Simulation summary

At the r2SCAN+rVV10 level, a random alloy of As1.917Ni0.083Se3 in P21/c shows an E_mix of 20.0 meV atom⁻¹, a regular-solution coefficient of the mixing energy of 1.253 eV per shared site, a spin magnetisation per atom of 0.02 Bohr magnetons per atom, a mass density of 4.98 g/cm3 and an excess volume over the linear Vegard interpolation between end members of -0.4 %.
At the r2SCAN with HSE06 band edges level, a carbon substitutional on oxygen in α-AgAlO2 shows a (+1/0) charge transition level above the VBM of 0.92 eV, a (+1/0) charge transition level below the CBM of 1.88 eV, a (0/-1) charge transition level above the VBM of 2.32 eV and a (0/-1) charge transition level below the CBM of 0.48 eV.
At the r2SCAN+rVV10 level, amorphous 71.8ZnO-28.2In2O3 (mol%) (remark: a learned potential made the glass) shows a ρ of 6.233 g/cm3, a modulus of elasticity of 98.715 GPa, a mean coordination of the cations of 4.776, an average nearest-neighbor bond length of 2.074 Å and a formation energy relative to the pure elements of -1.640 eV/atom.
At the WC level, AgCu in #129 shows a N(E) within ~0.2 eV of E_F of 0.284 states/eV per atom.
At the HSE06 with spin–orbit coupling level, InxAl1−xP (x = 0.5625)/AlxGa1−xAs (x = 0.1875), coherently strained to (001)-oriented GaAs shows a conduction-band offset (Al0.1875Ga0.8125As minus In0.5625Al0.4375P) of -0.089 eV, a valence-band offset (In0.5625Al0.4375P minus Al0.1875Ga0.8125As) of -0.580 eV, a computed band gap of In0.5625Al0.4375P of 2.203 eV and a computed band gap of Al0.1875Ga0.8125As of 1.534 eV.
At the r2SCAN with HSE06 band edges level, a tantalum substitutional on gallium in alpha-GaN (remark: further charges may be stable) shows a zero-phonon energy for hole capture at a centre of charge +1 of 2.78 eV, a Franck–Condon shift for hole capture at charge +1 of 0.55 eV, an average phonon energy ⟨ħω⟩ for hole trapping at a defect of charge +1 of 81 meV, a Huang–Rhys factor (lower bound) for hole capture in the +1 charge state of 6.7, a classical energy barrier for hole capture by multiphonon emission at charge +1 of 2.28 eV and an emission maximum assuming radiative hole capture by a center of charge +1 of 2.23 eV.
At the r2SCAN level, F5Na2Zn in #71 shows an unscreened Drude plasma energy of 1.69 eV, a smallest eigenvalue of the unscreened plasma frequency tensor of 0.23 eV, an energy of the lowest plasmon mode of 1.66 eV, a width Δ(ħω) of the transparency band above the plasmon of 13.35 eV, a solar absorptance of an opaque sample of 76 % and a VLT (10 nm film) of 93 %.
At the r2SCAN level, MgPtSc in #63 ((001) in-plane biaxial strain of -3%) shows a N(E) within ~0.2 eV of E_F of 0.581 states/eV per atom, a strain energy of 19.82 meV atom⁻¹ and a mean biaxial stress (tension positive) of -5.555 GPa.
According to r2SCAN with HSE06 band edges, Cl on O's site in Ca3WO6 in R-3 (site 18f at 0.03 0.19 0.4) (remark: further charges may be stable) has a no. of unpaired electrons for defect charge +1 of 0.00 and a no. of unpaired electrons for defect charge 0 of 1.
According to r2SCAN with HSE06's shift, a-Ge39Te34S27 (remark: a learned potential made the glass; this method failed a lab check: Tauc gap, between like materials) has a computed Tauc gap of 0.764 eV.
According to r2SCAN, Se3Ti2 in #11 has a volume scaling exponent of the magnetic moment of 1.68 and a bulk modulus of elasticity of 55.6 GPa.
According to r2SCAN+rVV10, In3Te8UY3 in #166 has a normalized first moment of the occupied U 5f projected density of states about the VBM of -1.02 eV, a Te 5s electron count per atom (filled states) of 1.7, a normalized first moment of the occupied Te 5s projected density of states about the VBM of -11.14 eV, a Te 5p electron count per atom (filled states) of 4.5 and a normalized first moment of the occupied Te 5p projected density of states about the VBM of -2.69 eV.
At the r2SCAN+rVV10 with HSE06 band edges level, 1L-CH/1L-arsenene (remark: this method failed a lab check: barrier for holes) shows a valence-band offset (arsenene minus CH) of -0.265 eV.
At the r2SCAN level, CsZnP3O9 in R3 shows a NN P–O separation of 1.48 Å, a NN Zn–O separation of 2.08 Å and a NN Cs–O separation of 3.03 Å.
According to r2SCAN with HSE06 band edges, a carbon substitutional on nitrogen in ordered In0.5Al0.5N in #122 has a no. of unpaired electrons for defect charge +3 of 2, a no. of unpaired electrons for defect charge +1 of 2, a no. of unpaired electrons for defect charge 0 of 1 and a no. of unpaired electrons for defect charge -1 of 0.00.
According to PBEsol, ordered In1.5Al1.5NAs2 in #156 has a lowest zone-center optical phonon frequency (negative if imaginary) of 16.79 cm^-1.